Q: What does r2SCAN+U give for LiMnBO3 [P-6]?
A: The electrons per atom (filled shells, Mn 3d) is 5.2, the band centre from the valence band top (filled shells, Mn 3d) is -2.50 eV, the electrons per atom (filled shells, B 2p) is 1.1, the band centre from the valence band top (filled shells, B 2p) is -5.73 eV, the electrons per atom (filled shells, O 2p) is 5.1 and the band centre from the valence band top (filled shells, O 2p) is -4.07 eV.

Task: estimate the r2SCAN+rVV10 result for Cs2KAg2Br7 [No. 139].
Answer: electrons per atom (filled shells, Br 4p) 5.6 and band centre from the Fermi level (filled shells, Br 4p) -1.95 eV

Q: What does r²SCAN give for Fe4Ni7Ir [P-1]?
A: The electrons per atom (filled shells, Fe 3d) is 6.6, the band centre from the Fermi level (filled shells, Fe 3d) is -3.21 eV, the electrons per atom (filled shells, Ni 3d) is 8.8, the band centre from the Fermi level (filled shells, Ni 3d) is -2.29 eV, the electrons per atom (filled shells, Ir 5d) is 8.1 and the band centre from the Fermi level (filled shells, Ir 5d) is -3.49 eV.

Task: estimate the r²SCAN result for LaPtGe [Imm2].
Answer: electrons per atom (filled shells, La 5d) 2.1, band centre from the Fermi level (filled shells, La 5d) -3.06 eV, electrons per atom (filled shells, La 4f) 0.2, band centre from the Fermi level (filled shells, La 4f) -2.19 eV, electrons per atom (filled shells, Pt 5d) 8.9 and band centre from the Fermi level (filled shells, Pt 5d) -3.51 eV

Task: estimate the r²SCAN result for Ca2RhO4 [No. 65].
Answer: electrons per atom (filled shells, Rh 4d) 7.0, band centre from the Fermi level (filled shells, Rh 4d) -3.23 eV, electrons per atom (filled shells, O 2p) 5.1 and band centre from the Fermi level (filled shells, O 2p) -3.13 eV

Q: What does r²SCAN give for Nb2FePdSn2 [No. 122]?
A: The electrons per atom (filled shells, Sn 5s) is 1.3, the band centre from the valence band top (filled shells, Sn 5s) is -7.90 eV, the electrons per atom (filled shells, Sn 5p) is 2.9 and the band centre from the valence band top (filled shells, Sn 5p) is -2.82 eV.

Task: estimate the r2SCAN+U result for Ac2Pu2O7 [No. 227].
Answer: electrons per atom (filled shells, Ac 6d) 1.0, band centre from the valence band top (filled shells, Ac 6d) -3.21 eV, electrons per atom (filled shells, Ac 5f) 0.4, band centre from the valence band top (filled shells, Ac 5f) -2.52 eV, electrons per atom (filled shells, Pu 6d) 1.4 and band centre from the valence band top (filled shells, Pu 6d) -3.63 eV

Q: What does r²SCAN give for UO2(H3PO2)(H2PO2)2 [No. 19]?
A: The electrons per atom (filled shells, U 6d) is 1.7, the band centre from the valence band top (filled shells, U 6d) is -3.38 eV, the electrons per atom (filled shells, U 5f) is 2.6, the band centre from the valence band top (filled shells, U 5f) is -1.60 eV, the electrons per atom (filled shells, H 1s) is 0.9 and the band centre from the valence band top (filled shells, H 1s) is -4.28 eV.

Q: What does r2SCAN+rVV10 give for HoTe2O5Cl [No. 2]?
A: The electrons per atom (filled shells, Cl 3p) is 5.6, the band centre from the valence band top (filled shells, Cl 3p) is -1.61 eV, the electrons per atom (filled shells, O 2p) is 5.0 and the band centre from the valence band top (filled shells, O 2p) is -3.03 eV.

Q: What does r²SCAN give for Y2Ir2Sn [C2/c]?
A: The electrons per atom (filled shells, Y 4d) is 2.0, the band centre from the Fermi level (filled shells, Y 4d) is -2.68 eV, the electrons per atom (filled shells, Ir 5d) is 8.1, the band centre from the Fermi level (filled shells, Ir 5d) is -2.80 eV, the electrons per atom (filled shells, Sn 5s) is 1.3 and the band centre from the Fermi level (filled shells, Sn 5s) is -8.27 eV.

Q: What does r²SCAN give for Fr2Sn(NH2)6 [No. 147]?
A: The electrons per atom (filled shells, Sn 5s) is 0.9, the band centre from the valence band top (filled shells, Sn 5s) is -7.22 eV, the electrons per atom (filled shells, Sn 5p) is 1.3, the band centre from the valence band top (filled shells, Sn 5p) is -3.47 eV, the electrons per atom (filled shells, N 2p) is 4.4 and the band centre from the valence band top (filled shells, N 2p) is -3.04 eV.

Q: What does r²SCAN give for Mg4Ag3Au2 [No. 12]?
A: The electrons per atom (filled shells, Ag 4d) is 9.9, the band centre from the Fermi level (filled shells, Ag 4d) is -5.20 eV, the electrons per atom (filled shells, Au 5d) is 9.8 and the band centre from the Fermi level (filled shells, Au 5d) is -5.01 eV.

Q: What does r²SCAN give for Sc3RhIr2Sn3 [P-62m]?
A: The electrons per atom (filled shells, Sn 5s) is 1.4, the band centre from the Fermi level (filled shells, Sn 5s) is -8.03 eV, the electrons per atom (filled shells, Sn 5p) is 2.9 and the band centre from the Fermi level (filled shells, Sn 5p) is -3.22 eV.

Q: What does r²SCAN give for YAg3Zn [P21/m]?
A: The electrons per atom (filled shells, Y 4d) is 2.3, the band centre from the Fermi level (filled shells, Y 4d) is -2.13 eV, the electrons per atom (filled shells, Ag 4d) is 9.8, the band centre from the Fermi level (filled shells, Ag 4d) is -5.03 eV, the electrons per atom (filled shells, Zn 3d) is 10 and the band centre from the Fermi level (filled shells, Zn 3d) is -7.53 eV.

Task: estimate the r²SCAN result for PbGe4O9 [P321].
Answer: electrons per atom (filled shells, Ge 4p) 1.0, band centre from the valence band top (filled shells, Ge 4p) -4.03 eV, electrons per atom (filled shells, O 2p) 5.0 and band centre from the valence band top (filled shells, O 2p) -2.25 eV

Task: estimate the r²SCAN result for Sc5TiIr6 [No. 71].
Answer: electrons per atom (filled shells, Sc 3d) 1.9, band centre from the Fermi level (filled shells, Sc 3d) -3.32 eV, electrons per atom (filled shells, Ti 3d) 2.7, band centre from the Fermi level (filled shells, Ti 3d) -3.28 eV, electrons per atom (filled shells, Ir 5d) 8.1 and band centre from the Fermi level (filled shells, Ir 5d) -3.44 eV